Simulation summary

Crystal & Symmetry & Case & Method & Remark & Result \\
\hline
AlP$_{0.75}$As$_{0.25}$/Al$_{0.6875}$In$_{0.3125}$P interface on a (001) GaAs substrate & - & - & HSE06+SOC & - & electron barrier from the first layer into the second 0.199 eV; hole barrier from the first layer into the second 0.018 eV; calculated first layer's gap 1.870 eV; calculated second layer's gap 2.087 eV \\
Bi$_3$Ga$_3$Y$_{10}$ & P-62m, hexagonal & - & r²SCAN & - & volume 27.8 Å³/atom \\
Cu$_3$Pt$_{12}$W & P4/mmm, tetragonal & - & PBEsol & - & lattice constant a 3.879 Å; lattice constant c 15.32 Å \\
Ga$_2$PoSe$_4$ & I4/m, tetragonal & - & r²SCAN+rVV10 & - & volume 26.4 Å³/atom \\
rubidium uranate & I4/mmm, tetragonal & at 300 K & r²SCAN & - & lattice thermal conductivity (a) 4.3 W/(m K); lattice thermal conductivity (b) 4.3 W/(m K); lattice thermal conductivity (c) 1.6 W/(m K) \\
PdPt$_4$Rh$_3$ & I4/mmm, tetragonal & - & r²SCAN & - & nearest neighbours (Rh–Pt) 2.74 Å; nearest neighbours (Rh–Pd) 2.75 Å \\
CH5NS2 & Pc & at 4 GPa & LDA & - & calculated band gap 1.11 eV \\
Mo$_5$W$_2$ & R-3m, rhombohedral & - & r²SCAN & - & field gradient Vzz (W) -0.84 ×10²¹ V/m²; field gradient's asymmetry (W) 0.00 \\
BiCs$_3$F$_7$ & Cm, monoclinic & - & r²SCAN & - & mean Bader charge (Cs) 0.93 e; mean Bader charge (Bi) 2.53 e; mean Bader charge (F) -0.76 e \\
As$_4$Ga$_5$In & R3m, rhombohedral & - & r²SCAN+rVV10 & - & absorption of a small sphere in water (400 to 700 nm) 7.5 μm²/μm³; absorption of a small sphere in water (700 to 1350 nm) 5.9 μm²/μm³ \\
Br$_6$NiRb$_2$Sn & Fm-3m, cubic & - & r²SCAN+U+rVV10 & - & electron effective mass 1.60 m_e \\
Hf2VS6 & R-3 & +3% biaxial strain in the (0001) plane & rMGGAC & - & magnetic moment 0.11 μB/atom \\
Ta2Mo & P4/nmm & - & PBEsol & - & lowest optical phonon at the zone centre (negative if imaginary) 74.38 cm⁻¹ \\
ScBi & P63/mmc & - & r²SCAN+rVV10 & - & mean Bader basin volume (Sc) 12.8 Å³; mean Bader basin volume (Bi) 41.8 Å³ \\
IrO$_6$PbPd & P-31c, trigonal & - & HSE06 & - & calculated band gap 0.57 eV \\
Al$_8$FeRh$_2$ & Immm, orthorhombic & - & r²SCAN & not the ground state & lattice constant a 4.037 Å; lattice constant b 7.388 Å; lattice constant c 10.74 Å; density 4.952 g/cm³; mean distance to the nearest neighbour 2.534 Å; shortest distance between two atoms 2.489 Å \\